tetragonal Ti5Si4(101)/rhombohedral AlF3(01-12)
functional: r2SCAN+rVV10
remark: this method failed a lab check: work of separation
work of separation: 1.14 J/m²

α2-Ti3Al(0001)/fcc Ag(111)
functional: r2SCAN+rVV10
work of separation: 3.18 J/m²
shortest distance across: 2.80 Å
contact potential: -0.12 eV

R-3m Sr3V2O8(0001) on P63/mmc InSe(0001)
functional: r2SCAN+rVV10
work of separation: 0.275 J/m²
shortest distance across: 3.21 Å
interface dipole: -0.358 eV

orthorhombic MoO3(100)/cubic ScPtSb(110)
functional: r2SCAN+rVV10
work of separation: 1.39 J/m²
shortest distance across: 1.97 Å
interface dipole: 2.43 eV

hexagonal Be(0001)/fcc Al(111)
functional: r2SCAN+rVV10
work of separation: 2.09 J/m²
shortest distance across: 2.35 Å
contact potential: 1.35 eV

rock-salt NdSb(100)/cubic KCl(100), coincidence cell 2
functional: r2SCAN+rVV10
remark: this method failed a lab check: work of separation
work of separation: 0.262 J/m²

grossite CaAl4O7(100)/TiO2(101) [P42/mnm]
functional: r2SCAN+rVV10
work of separation: 1.34 J/m²
shortest distance across: 1.85 Å
interface dipole: -0.789 eV

MgO(001) with a Pt(001) overlayer
functional: r2SCAN+rVV10
remark: this method failed a lab check: a work of adhesion's change between two substrates
work of separation: 1.08 J/m²
work of adhesion (at most twice the metal's surface energy): 1.08 J/m²
contact angle: 125 degrees
lab value: Pt on MgO: work of adhesion 1.51 J/m² ((100) face, solid metal particles, ultrahigh vacuum, GISAXS particle shape)

LaAlO3(11−20) with a W(110) overlayer
functional: r2SCAN+rVV10
remark: this method failed a lab check: a work of adhesion's change between two substrates
work of separation: 1.76 J/m²
work of adhesion (at most twice the metal's surface energy): 1.76 J/m²
contact angle: 123 degrees

P63/mmc Zr(10-11) on F-43m InP(110)
functional: r2SCAN+rVV10
remark: this method failed a lab check: work of separation
work of separation: 3.08 J/m²

tetragonal zirconia-structured ZrO2(001) with a Na(110) overlayer
functional: r2SCAN+rVV10
remark: this method failed a lab check: a work of adhesion's change between two substrates
work of separation: 0.770 J/m²
work of adhesion (at most twice the metal's surface energy): 0.526 J/m²
contact angle: 0 degrees

P63/mmc WS2(0001) on Fm-3m SnF3(111)
functional: r2SCAN+rVV10
work of separation: 0.174 J/m²
shortest distance across: 3.20 Å
interface dipole: -0.190 eV

cubic LuRh2(100)/orthorhombic NbB(010)
functional: r2SCAN+rVV10
work of separation: 4.91 J/m²
shortest distance across: 2.30 Å
contact potential: 0.376 eV

cubic ErSb(100)/hexagonal LaZn5(11-21)
functional: r2SCAN+rVV10
work of separation: 1.36 J/m²
shortest distance across: 2.65 Å
contact potential: 0.251 eV

cubic ScPt(110)/cubic SrO(100)
functional: r2SCAN+rVV10
remark: this method failed a lab check: work of separation
work of separation: 0.92 J/m²

rhombohedral Ti5Al2C3(0001)/cubic CdTe(110)
functional: r2SCAN+rVV10
remark: this method failed a lab check: work of separation
work of separation: 2.25 J/m²